Calculated properties

Calculations on CaCoF4 [I41/a] with r²SCAN+U yield an electron mass (in the ab plane) of 47 m_e. Calculations on Co4Hf2Si4Zr [Immm] with r²SCAN yield a volume of 13.8 Å³/atom. Calculations on Ni2AlSi [P4/mmm] with r²SCAN yield a formation energy of -0.54 eV/atom. With r²SCAN, we obtain for HLi2O8P2Sc [P21] an energy above hull of 0.0 meV/atom, a cohesive energy of 5.44 eV/atom and a density of 2.80 g/cm³. With HSE12s, we obtain for Rb2KAu3Bi2 [R-3m] a lowest optical phonon at the zone centre (negative if imaginary) of 13.69 cm⁻¹. With r²SCAN, we obtain for EuCdSn [P63mc] a log moment slope with log volume of -0.02 and a hydrostatic bulk modulus of 44.4 GPa. With r²SCAN, we obtain for IrO4Pt [P2/m] a states at the Fermi level of 0.25 per eV per atom. With r²SCAN, we obtain for CPtZr3 [Cmcm] (remark: without scattering by electrons; metallic, and in good metals electrons carry most of the heat; the lattice part leaves out scattering by electrons, so may be too high) a lattice thermal conductivity along a at 300 K by the Boltzmann equation in r2SCAN of 6.92 W/(m K), a lattice thermal conductivity along b at 300 K by the Boltzmann equation in r2SCAN of 4.25 W/(m K), a lattice thermal conductivity along c at 300 K by the Boltzmann equation in r2SCAN of 5.64 W/(m K), a mean lattice thermal conductivity with one isotope of each element at 300 K by the Boltzmann equation in r2SCAN of 5.81 W/(m K) and a lattice thermal conductivity in its best direction at 300 K by the Boltzmann equation in r2SCAN of 6.92 W/(m K). Calculations on Ba2PtCu [P21/m] with HSE06 yield a transverse speed of sound in a polycrystal of 1.405 km/s and an elastic Debye temperature of 146.9 K. Calculations on Ga5P2As3 [I-4m2] with PBEsol yield a hole mass (harmonic mean over directions) of 0.139 m_e. Calculations on aluminum on the silicon site (Al_Si) in Ga3O14SbSi2Sr3 [P321] with HSE06 yield a transition level above valence band (+1/0) of 0.80 eV, a transition level below conduction band (+1/0) of 4.71 eV, a transition level above valence band (0/-1) of 1.44 eV and a transition level below conduction band (0/-1) of 4.08 eV. With Boltzmann equation in PET-OMat, on a structure that the potential relaxed and DFT didn't, we obtain for Ba5Co2N4 [P4/ncc] (temperature: 300) (remark: without scattering by spins) a mean lattice thermal conductivity at 300 K by the Boltzmann equation in a learned potential of 0.87 W/(m K), a lattice thermal conductivity in its best direction at 300 K by the Boltzmann equation in a learned potential of 0.94 W/(m K), a lattice thermal conductivity in its worst direction at 300 K by the Boltzmann equation in a learned potential of 0.84 W/(m K), a ratio of the best direction's lattice thermal conductivity to the worst's at 300 K by the Boltzmann equation in a learned potential of 1.12, a mean lattice thermal conductivity with one isotope of each element at 300 K by the Boltzmann equation in a learned potential of 0.87 W/(m K) and a lattice thermal conductivity along a at 300 K by the Boltzmann equation in a learned potential of 0.84 W/(m K). Calculations on amorphous 81TiO2–19Nb2O5 (mol%) with r²SCAN+rVV10 (remark: a learned potential made the glass) yield a density of 4.122 g/cm³, a Young's modulus of 104.683 GPa, a mean coordination of the cations of 5.638, a mean bond length of 1.944 Å and a formation energy of -3.126 eV/atom. With HSE06, we obtain for Ba2NiO6Te [Fm-3m] (remark: without scattering by spins) a lattice thermal conductivity along a at 300 K by the Boltzmann equation in HSE06 of 4.96 W/(m K), a lattice thermal conductivity along b at 300 K by the Boltzmann equation in HSE06 of 4.96 W/(m K), a lattice thermal conductivity along c at 300 K by the Boltzmann equation in HSE06 of 4.96 W/(m K), a mean lattice thermal conductivity with one isotope of each element at 300 K by the Boltzmann equation in HSE06 of 5.01 W/(m K) and a lattice thermal conductivity in its best direction at 300 K by the Boltzmann equation in HSE06 of 4.96 W/(m K). With r²SCAN+U ΔSCF, scaled to measurement, we obtain for LiSrBS3 [Pnma] an estimated energy of Ce³⁺'s lowest 4f-5d absorption of 2.89 eV. With r²SCAN + SOC, we obtain for electrons in CaC2O2N2 [R3c] a Seebeck coefficient at 300 K (doping 1e+18 per cm³) of -740 μV/K, a Seebeck coefficient at 300 K (doping 1e+19 per cm³) of -542 μV/K, a Seebeck coefficient at 300 K (doping 1e+20 per cm³) of -343 μV/K and a Seebeck coefficient at 300 K (doping 1e+21 per cm³) of -141 μV/K. With r²SCAN+rVV10, we obtain for B2O3(01-11) on Bi2O2Te(112) a work of separation of 0.28 J/m², a shortest distance across of 2.95 Å and an interface dipole of -0.10 eV. Calculations on GaPt5Zn4 [Cmmm] with optB86b-vdW yield a calculated band gap of 0.00 eV. With r²SCAN+U, we obtain for Ag2F8GaNi [P2/m] an elastic constant (C11) of 46.5 GPa, an elastic constant (C12) of 28.1 GPa, an elastic constant (C13) of 37.3 GPa, an elastic constant (C22) of 126 GPa, an elastic constant (C23) of 29.6 GPa and an elastic constant (C33) of 50.3 GPa. Calculations on Br2ClFe [Imm2] with HSE06 yield a calculated least direct gap of 2.51 eV. Calculations on CdO6Sr2U [Fm-3m] with PBEsol+U yield a calculated band gap of 2.91 eV. Calculations on molybdenum on the copper site (Mo_Cu) in rhombohedral perovskite CuLaO3 (1 in 8) with BEEF-vdW yield a density of states within about 0.4 eV of the Fermi level of 0.267 states/eV per atom. With r²SCAN+rVV10, we obtain for a neutral vacant tellurium site (Va_Te) in Mg4Se3Te [R3m] (Te-rich) a formation energy of 3.20 eV. Calculations on Cd3Se7Zn4 [R3] with Stillinger-Weber (force field) yield a lowest optical phonon at the zone centre (negative if imaginary) of 84.11 cm⁻¹.